First-principles data

r2SCAN meta-GGA predicts that Ru3Ga2Al (Cmmm) has a volume per atom of 13.4 Å³/atom.